DFT results

When V2ZrC2 [Immm] (in the unit cell of ZrNb2C2) is calculated with r²SCAN+SOC, the electronic DOS in a window of about ±0.2 eV centered on the Fermi energy is 0.448 states/eV per atom.
When BiAgLaO [P4/nmm] is calculated with r2SCAN, the DOS at the Fermi level is 0.24 per eV per atom.